First-principles data

formula	space group	functional	electron density of states mass [m_e]	effective density of conduction states at 300 K [per cm³]	distance to the next conduction band [eV]	hole mass [m_e]	hole density of states mass [m_e]	effective density of valence states at 300 K [per cm³]
tetragonal AlZrSbO<sub>6</sub>	P4<sub>2</sub>nm	DFT (r2SCAN)	1.1	2.7e+19	0.48	1.8	1.8	5.9e+19